BaSiN2 (010) covered by CoGe (001) by r2SCAN+rVV10 → minimum interfacial distance 1.99 Å, interface dipole (ID) 3.15 eV
CaAl4O7 (11-1) covered by Ag (111) by r2SCAN+rVV10 → minimum interfacial distance 2.29 Å
BiF3 (100) covered by Sb2Te (0001) by r2SCAN+rVV10 → minimum interfacial distance 3.06 Å, interface dipole (ID) -0.653 eV
NbAs (001) covered by Pd (100) by r2SCAN+rVV10 → minimum interfacial distance 2.42 Å
I41/a SrMoO4(001) on P-4m2 Si3Ge(110) [diamond structure (100)] by r2SCAN+rVV10 → minimum interfacial distance 1.71 Å, interface dipole (ID) -1.43 eV
AgInTe2 (001) covered by HgCdTe2 (001) [zincblende (100)] by r2SCAN+rVV10 → minimum distance across the interface 2.78 Å
C2/m Nb2Se(001) on R-3m NaLuS2(10-14) by r2SCAN+rVV10 → minimum interfacial distance 2.66 Å, interface dipole (ID) 0.06 eV
CuBSe2 (101) covered by CuAu3 (110) by r2SCAN+rVV10 → minimum interfacial distance 2.48 Å, interface dipole (ID) 0.397 eV
CaMg2Sb2 (0001) covered by Na (110) by r2SCAN+rVV10 → minimum interfacial distance 3.16 Å, interface dipole (ID) 0.153 eV
La4O4Se3 (010) covered by Cu (111) by r2SCAN+rVV10 → minimum interfacial distance 2.11 Å, interface dipole (ID) 2.38 eV
C2/m Pt3Si(110) on Fm-3m BaO(100) by r2SCAN+rVV10 → minimum interfacial distance 1.66 Å, interface dipole (ID) 3.18 eV
Bi2O2S (021) covered by PtTe2 (0001) by r2SCAN+rVV10 → minimum interfacial distance 3.46 Å, interface dipole (ID) 0.0172 eV
AgYTe2 (001) covered by SiC (100) (F-43m) by r2SCAN+rVV10 → minimum interfacial distance 2.15 Å
AlP (110) covered by Au (111), lattice match 3 by r2SCAN+rVV10 → minimum interfacial distance 2.38 Å, interface dipole (ID) 0.263 eV
As2Te3 (100) covered by Nb2AlC (0001) by r2SCAN+rVV10 → minimum interfacial distance 2.59 Å, interface dipole (ID) 0.13 eV
6H SiC (0001)B covered by ZrB2 (0001) by r2SCAN+rVV10 → minimum interfacial distance 2.44 Å, interface dipole (ID) -0.25 eV
SiO2 (101) (P4_12_12) covered by BiI3 (01-12) by r2SCAN+rVV10 → minimum interfacial distance 2.08 Å, interface dipole (ID) -2.46 eV
MnPS3 (001) covered by Zr (10-11) by r2SCAN+rVV10 → minimum interfacial distance 2.42 Å, interface dipole (ID) -0.673 eV
LaYO3 (100) covered by Co2MnSn (110) by r2SCAN+rVV10 → minimum interfacial distance 1.95 Å, interface dipole (ID) 1.38 eV
NaHF2 (01-12) covered by Cr (110) by r2SCAN+rVV10 → minimum interfacial distance 2.22 Å, interface dipole (ID) 2.23 eV
P63/mmc Er(0001) on P63/mmc InSe(0001) by r2SCAN+rVV10 → minimum interfacial distance 2.63 Å, interface dipole (ID) -1.93 eV
SnS2 (0001) covered by Sb2Te (0001) by r2SCAN+rVV10 → minimum interfacial distance 3.56 Å, interface dipole (ID) -1.15 eV
Cr2O3 (0001) covered by Re (0001) by r2SCAN+rVV10 → minimum interfacial distance 2.24 Å, interface dipole (ID) 1.86 eV
Immm V3B4(001) on R-3 CaPdF6(01-12) by r2SCAN+rVV10 → minimum interfacial distance 1.84 Å, interface dipole (ID) -2.46 eV